Computed values

CsCl-type LiAg
functional: PET-OMAD-S (machine-learned potential)
volume of the unit cell (Z = 1): 29.99 Å³

TaNiB (space group Cmcm)
functional: DFT (PBEsol)
conventional cell volume (Z = 4): 130.4 Å³

Ti5NbCo4 (space group P4/mmm, tetragonal)
functional: PET-OMat-S (machine-learned potential)
cell volume V (Z = 1): 141.0 Å³

CsAgOsBr6 (space group P312, trigonal)
functional: r²SCAN+rVV10
conventional cell volume (9 atoms): 329.9 Å³

LiInTe2 (space group P-4m2)
functional: revPBE
cell volume V (4 atoms): 139.9 Å³

RbCd4As3 (space group R-3m, rhombohedral)
functional: r²SCAN+rVV10
unit cell volume (hexagonal axes): 641.3 Å³
number of atoms in the cell: 24
volume per atom: 26.72 Å³

La2ZrRuAs2O2 (space group P-4m2)
functional: DFT (r2SCAN)
cell volume V (Z = 1): 155.9 Å³

HfSeTe (space group P-3m1, trigonal)
functional: r²SCAN+D3(BJ)
cell volume V (Z = 2): 167.2 Å³
volume per atom: 27.86 Å³

AgCuSeO4 (space group I-4, tetragonal)
functional: DFT (r2SCAN)
conventional cell volume (14 atoms): 198.5 Å³
volume per atom: 14.18 Å³

Pb2HgSTe2 (space group I4/mmm, tetragonal)
functional: SevenNet-0 (machine-learned potential)
unit cell volume: 393.3 Å³
number of atoms in the cell: 12

LuOs2BC (space group Cmcm, orthorhombic)
functional: DFT (r2SCAN)
volume of the unit cell (20 atoms): 262.8 Å³

Sc3N (space group R-3c)
functional: DFT (r2SCAN)
volume of the conventional unit cell (hexagonal axes): 437.4 Å³
number of formula units Z: 6